Calculated properties

CaRh$_{6}$As$_{4}$ (P$\bar{6}$m2, No. 187) was studied in r2SCAN, where its elastic constant (C11) equals 292 GPa, its elastic constant (C12) equals 129 GPa, its elastic constant (C13) equals 144 GPa, its elastic constant (C33) equals 254 GPa and its elastic constant (C44) equals 57.7 GPa.
RbKCdO$_{2}$ (I4mm, No. 107) was studied in PBEsol, where its formation energy equals -1.1 eV/atom.
Within PBEsol, Nb$_{4}$Au$_{3}$ (P6/mmm, No. 191) (on the lattice of Nb4Cu3) is found to have a lowest optical phonon at the zone centre (negative if imaginary) of 46.30 cm⁻¹.
Hf$_{6}$CoCu (I4/mmm, No. 139) was studied in r2SCAN, where its volume equals 19 Å³/atom.
CeBS$_{3}$ (Pna2$_{1}$, No. 33) (at 300 K) was studied in r2SCAN, where its frequency below which heat is carried (50%) equals 40 cm-1 and its frequency below which heat is carried (90%) equals 98 cm-1.
Within HSE06, Ba$_{3}$AsP$_{2}$ (P$\bar{6}$2m, No. 189) is found to have a calculated least direct gap of 1.29 eV.
A neutral Ag vacancy in Ag2CuSbTe4 (I-42m) was studied in r2SCAN+rVV10, where its change of the net moment by a vacancy equals 0.00 μB.
Within r2SCAN, LaPdAuSn (P$\bar{3}$m1, No. 164) is found to have a nearest neighbours (Pd–Sn) of 2.80 Å, a nearest neighbours (Au–Sn) of 2.91 Å and a nearest neighbours (La–Pd) of 3.02 Å.
A Li-for-Cd substitution (LiCd) in MgCd$_{3}$O$_{4}$ (Pmmm, No. 47) (site 2t at 0.5 0.5 0.24, in the growth that favours it most) was studied in r2SCAN with HSE06 band edges, where its formation energy with Fermi level at valence band top (charge +1) equals 2.07 eV, its formation energy with Fermi level at valence band top (charge 0) equals 1.31 eV and its formation energy with Fermi level at valence band top (charge -1) equals 1.32 eV.
a film of ThO$_{2}$ (111) on hexagonal Si$_{3}$N$_{4}$ (0001) was studied in r2SCAN+rVV10, where its work of separation equals 2.77 J/m², its shortest distance across equals 1.68 Å and its interface dipole equals -2.05 eV.
Cs$_{2}$PuO$_{3}$ (Cmc2$_{1}$, No. 36) was studied in r2SCAN+U, where its calculated band gap equals 1.9 eV.
Within r2SCAN+rVV10, BaSnSb$_{2}$ (I4/mcm, No. 140) is found to have an elongation of the equilibrium shape of 1.06, a flatness of the equilibrium shape of 1, a mean surface energy of the equilibrium shape of 0.57 J/m², a formation energy of a 5 nm particle of -0.525 eV per atom and a sphericity of the equilibrium shape of 0.97.
La5Rh2 (C2/c) was studied in r2SCAN, where its field gradient Vzz (Rh) equals 10.2 ×10²¹ V/m² and its field gradient's asymmetry (Rh) equals 0.87.
BeTiF$_{6}$ (Fm$\bar{3}$m, No. 225) (no spin) was studied in PBE0, where its calculated band gap equals 7.3 eV.
Mo$_{2}$O$_{3}$(PO$_{4}$)$_{2}$ (Pnma, No. 62) was studied in r2SCAN, where its formation energy equals -2.2 eV/atom.
a-Ga$_{30.8}$Sn$_{7.7}$O$_{61.5}$ was studied in r2SCAN with HSE06's shift (remark: a learned potential made the glass), where its refractive index at 633 nm equals 1.938.